First-principles data

* bilayer CoTe: r²SCAN+rVV10 out-of-plane interlayer stiffness 42.9 GPa/nm, interfacial shear stiffness 29.1 GPa/nm, interlayer gap between outermost atomic planes 3.099 angstrom